Within PBEsol+DMFT at 600 K with a fixed double counting, paramagnetic, Fe₂YSiC [Cmcm, no. 63] (double counting: fixed, bands: pbesol, kelvin: 600) is found to have a paramagnet's gap by DMFT of 0.0 eV, a mass enhancement by DMFT of 1.50, an electronic heat capacity coefficient γ by DMFT, per formula unit of 17.9 mJ/(mol K²), a paramagnet's largest lasting local moment along one axis by DMFT of 0.40 μB and a largest instantaneous local moment along one axis by DMFT of 1.75 μB. When Fe2YSiC (Cmcm) is measured, the band gap is 0 eV (a metal, no gap).

Ca3Ge3Si [C2/m] was studied in r2SCAN, where its nearest neighbours (Ge–Si) equals 2.50 Å, its nearest neighbours (Ge–Ge) equals 2.57 Å and its nearest neighbours (Ca–Ge) equals 2.97 Å.

α-cristobalite GeO2 [P41212] was studied in r2SCAN, where its largest shear thickness coupling k2 equals 0.0 %, its largest clamped film e31f equals 0.02 C/m² and its largest harvesting figure equals 0.01 GPa.

Within r²SCAN with HSE06 band edges, an Al_Hf center in HfOS [P2₁3, no. 198] (at the chemical potential limit most favorable to the defect) (remark: further charges may be stable) is found to have a formation energy with Fermi level in mid gap of 1.80 eV.

Within r2SCAN, Zr₂BaAs₂O [P4/mmm, no. 123] is found to have a resistivity times mean free path along worst axis of 40.9 ×10⁻¹⁶ Ω m².

MnAlGe [Pnma] was studied in PBEsol, where its lowest optical phonon at the zone centre (negative if imaginary) equals 119.4 cm⁻¹.

Within r²SCAN+rVV10, CdMgCs₂Br₆ [Fm3̄m, no. 225] is found to have a volume of 31.8 Å³/atom.

Within r2SCAN, PtRh₂Mo [Amm2, no. 38] is found to have a bulk modulus of 292 GPa.

TaFrN₂ [I4̄2d, no. 122] was studied in r2SCAN, where its mean electron mass equals 0.54 m_e.

ordered Mg₀.₅Cd₀.₅Te [P4̄m2, no. 115] was studied in r²SCAN+rVV10, where its vibrational free energy (50 K) equals 23 meV/atom, its vibrational free energy (100 K) equals 15 meV/atom, its vibrational free energy (200 K) equals -12 meV/atom, its vibrational free energy (298 K) equals -51 meV/atom, its vibrational free energy (600 K) equals -214 meV/atom and its vibrational free energy (1000 K) equals -490 meV/atom.

SnP₂Se₆ [R3, no. 146] was studied in r²SCAN+rVV10 and r²SCAN, where its largest shear thickness coupling k2 equals 0.6 %, its largest clamped film e31f equals 0.19 C/m² and its largest harvesting figure equals 0.27 GPa.

Li4BaBi2 [R-3m] was studied in r²SCAN+rVV10, where its net moment equals 0.00 μB/atom.

Al₂PdY [Cmcm, no. 63] was studied in PBEsol, where its energy of formation equals -0.82 eV/atom.

V₇Ge [Pm3̄, no. 200] was studied in r2SCAN, where its density equals 6.69 g/cm³, its energy above competing phases equals -13 meV/atom, its cohesive energy equals 4.78 eV/atom and its states at Fermi level equals 0.88 per eV per atom.

ThNa₂As₂ [P3̄m1, no. 164] was studied in MACE-MPA-0 (machine-learned potential), where its volume equals 26.7 Å³/atom.

Within r2SCAN, Al₂PdSc [Cmcm, no. 63] is found to have a mean Bader basin volume (Sc) of 11.8 Å³, a mean Bader basin volume (Pd) of 31.3 Å³ and a mean Bader basin volume (Al) of 12.9 Å³.

Within r2SCAN, MnZrGe [Pnma, no. 62] is found to have a net moment of 0.00 μB/atom.

Within r²SCAN+rVV10, ordered VTe₁.₅Se₀.₅ [Pm, no. 6] is found to have a field gradient Vzz (Se) of -4.27 ×10²¹ V/m² and a field gradient's asymmetry (Se) of 0.17.

PtSn₂TaSe₈ [P3m1, no. 156] was studied in HSE06, where its theoretical band gap equals 0.00 eV.

An Oᵢ center in Pb₂B₂O₅ [P1, no. 1] was studied in HSE06, where its transition level above valence band (0/-2) equals 1.81 eV and its transition level below conduction band (0/-2) equals 1.95 eV.

Within HSE06+SOC, holes in Cs₃As₂Cl₉ [P3̄m1, no. 164] is found to have a Seebeck coefficient at 900 K (doping 1e+18 per cm³) of 646 μV/K, a Seebeck coefficient at 900 K (doping 1e+19 per cm³) of 448 μV/K, a Seebeck coefficient at 900 K (doping 1e+20 per cm³) of 252 μV/K and a Seebeck coefficient at 900 K (doping 1e+21 per cm³) of 75 μV/K.

Ga₂SeS₂ [Cc, no. 9] (at T = 300 K) was studied in r2SCAN, where its frequency below which heat is carried in 100 nm grains (50%) equals 53 cm-1 and its frequency below which heat is carried in 100 nm grains (90%) equals 100 cm-1.

Within r²SCAN+rVV10, Mo₂O₂ICl₇ [P1, no. 1] (external pressure of 2 GPa) is found to have a mean electron mass of 1.33 m_e.

Within r²SCAN+rVV10, Ba₄RbSb₃O [I4/mcm, no. 140] is found to have a rms displacement along one axis at 0 K (Rb) of 0.055 Å, a rms displacement along one axis at 0 K (Ba) of 0.042 Å, a rms displacement along one axis at 0 K (Sb) of 0.043 Å and a rms displacement along one axis at 0 K (O) of 0.067 Å.